Simulation summary

crystal & symmetry & system & method & remark & result \\
\hline
Sr₂ScPd₇P₃ & I4̄m2, no. 119 & neutral V_P (4-fold site), cell size N_atoms = 26 & DFT (r2SCAN) & - & density of states within about 0.4 eV of the Fermi level 0.407 states/eV per atom \\
Sc₃SbTe₂ & C2/c, no. 15 & - & DFT (PBEsol) & - & volume 24.5 Å³/atom \\
C₁₄H₂₈CoNa₂O₂₀ & P1̄, no. 2 & - & r2SCAN+U+rVV10 & - & energy above hull 73 meV/atom; density 1.85 g/cm³ \\
CaLa₂Au₃ & Cmmm, no. 65 & - & DFT (r2SCAN) & - & mean Bader basin volume (Ca) 14.7 Å³; mean Bader basin volume (La) 22.2 Å³; mean Bader basin volume (Au) 32.1 Å³ \\
Sr2ZnAsSb & P21/m & - & hybrid DFT (HSE06) & - & computed band gap 1.01 eV \\
In₂Ga₂Al₃As₇ & Cm, no. 8 & neutral V_As (site 2 of 7), cell size N_atoms = 56 & DFT (LDA) & doubtful & net spin moment of the cell 0.422 μB; largest spin moment on one atom 0.042 μB \\
SbNTe & P2₁/c, no. 14 & +3% (001) biaxial strain & rVV10 & - & lattice constant a 9.024 Å; lattice constant b 4.937 Å; lattice constant c 9.781 Å; density 4.059 g/cm³; mean distance to the nearest neighbour 2.242 Å; shortest distance from Te to its first shell of neighbours 2.809 Å \\
InSbSe₃ & Pnma, no. 62 & - & HSE06+D3 & - & net magnetic moment 0.00 μB/atom \\
LaFeGe & P4/nmm, no. 129 & - & DFT (PBEsol) & - & density of states within about 0.4 eV of the Fermi level 0.941 states/eV per atom; shear modulus (Hill average) 36.58 GPa; Young's modulus (Hill average) 94.07 GPa; elastic constant C11 164.2 GPa; elastic constant C12 69.43 GPa; elastic constant C13 39.07 GPa \\
InGa3Se4 & P63mc & - & r2SCAN+rVV10 & - & gap slope with pressure -40.7 meV/GPa; computed gap slope with log volume 1.07 eV; computed least direct gap slope with log volume 1.07 eV; hydrostatic bulk modulus 26.4 GPa \\
Nd2HgO4 & C2/m & electrons & r2SCAN with spin–orbit coupling & - & Seebeck coefficient at 300 K (doping 1e+18 per cm³) -533 μV/K; Seebeck coefficient at 300 K (doping 1e+19 per cm³) -336 μV/K; Seebeck coefficient at 300 K (doping 1e+20 per cm³) -155 μV/K; Seebeck coefficient at 300 K (doping 1e+21 per cm³) -32 μV/K \\
Rb₂Cu₂TiS₄ & P4₂/mcm, no. 132 & evaluated at temperature T = 300 K & DFT (r2SCAN) & - & cubic forces at classical thermal displacements percent of harmonic 21; four phonon percent of heat carrying phonons scattering 15; tunnelling percent of conductivity 7 \\
CaYPd4Ga2 & P-6m2 & - & DFT (r2SCAN) & - & elastic constant (C11) 156 GPa; elastic constant (C12) 91.0 GPa; elastic constant (C13) 53.9 GPa; elastic constant (C33) 104 GPa; elastic constant (C44) 32.2 GPa \\
Ti6VGa & Amm2 & - & DFT (r2SCAN) & - & shear modulus 33.8 GPa; Young's modulus 91.9 GPa; Poisson ratio 0.36; density 5.04 g/cm³; hydrostatic bulk modulus 110 GPa; universal anisotropy index 2.3 \\
WCo₃ & P6̄m2, no. 187 & neutral V_W, W-rich chemical potentials & DFT (r2SCAN) & - & unrelaxed formation energy 1.00 eV; change of net moment 0.0 μB \\
GdY₃Fe₄O₁₂ & Pm, no. 6 & - & hybrid DFT (HSE06) & - & sizes of the largest moments within atomic spheres (Gd) 6.86 μB; sizes of the largest moments within atomic spheres (Fe) 3.99 μB \\
Ba6Cu3N5 & P42mc & - & DFT (r2SCAN) & - & gap slope with pressure 14.8 meV/GPa; computed gap slope with log volume -0.81 eV; computed least direct gap slope with log volume -1.60 eV; hydrostatic bulk modulus 54.3 GPa \\
Hf₂PtAl₃(0001) & R3̄m, no. 166 & terminated by 3 Al, with Hf beneath & DFT (r2SCAN) & - & work function 4.56 eV \\
Sr₂In₃Bi₂ & C2/m, no. 12 & - & rVV10 & doubtful: it includes the strain energy of another functional's geometry & formation energy -0.40 eV/atom \\
BaScB12 & Fm-3m & - & DFT (r2SCAN) & - & unscreened plasma energy of free electrons 3.25 eV; lowest plasmon 1.17 eV; interband onset 0.41 eV; width of clear window above plasmon 0.00 eV; sunlight absorbed by an opaque piece 66 %; daylight through a 10 nm film 45 % \\
SrAgSn2 & Cmcm & - & DFT (r2SCAN) & - & computed band gap with spin-orbit coupling 0.00 eV \\
Pt₂Ni & Cmcm, no. 63 & - & AM05 & - & net magnetic moment 0.40 μB/atom \\
C8H9F8N4NiSb & P4/nmm & - & r2SCAN+rVV10 & - & largest spin moment within a sphere 1.66 μB \\
Rb₂TbTmTe₄ & P2/m, no. 10 & - & r2SCAN+rVV10 & - & electrons per atom (filled shells, Te 5p) 4.8; band centre from the valence band top (filled shells, Te 5p) -1.74 eV \\